DFT results

## K2AlH5 [P4/mmm, No. 123]
DFT-LDA results
volume of the unit cell: 112.9 Å³
number of formula units Z: 1
volume per atom: 14.11 Å³